First-principles data

crystal; space group; system; functional; remark; result
NbSbAs2O8; Pc; non-spin-polarized; r2SCAN+rVV10; -; calculated direct gap E_g^dir 3.15 eV
Na2CeSbSe4; P2/m; -; HSE06; -; calculated direct gap E_g^dir 1.97 eV
Pb2TeO6; P312; -; HSE06; -; "calculated direct gap E_g^dir 2.73 eV; calculated band gap in the presence of spin-orbit coupling 2.20 eV"
caesium nitrate; R3m; -; HSE06; -; calculated direct gap E_g^dir 5.27 eV
alpha-niobium(IV) oxide; -; -; SCAN; -; calculated direct gap E_g^dir 0.80 eV
Rb5Li6B11O22; C2; geometry: r2SCAN; G0W0 from r2SCAN; -; calculated direct gap E_g^dir 7.93 eV
cubic perovskite TlMnCl3; Pm-3m; -; HSE06; -; "calculated direct gap E_g^dir 5.12 eV; calculated band gap in the presence of spin-orbit coupling 4.59 eV"
Pm(SO4)F; Pnma; -; HSE06; 4f levels left out; calculated direct gap E_g^dir 7.88 eV
C4H9O3ReS; P212121; -; HSE06; -; "calculated direct gap E_g^dir 3.61 eV; calculated band gap in the presence of spin-orbit coupling 3.46 eV; calculated E_g^dir (with SOC) 3.54 eV"
GeCl2F2; C2/c; -; HSE06; -; "calculated direct gap E_g^dir 6.16 eV; calculated band gap in the presence of spin-orbit coupling 6.14 eV"
SrCa2F7; C2/m; -; HSE06; -; calculated direct gap E_g^dir 2.85 eV
C13H16Ru; P-1; -; HSE06; -; "calculated direct gap E_g^dir 4.26 eV; calculated band gap in the presence of spin-orbit coupling 4.18 eV"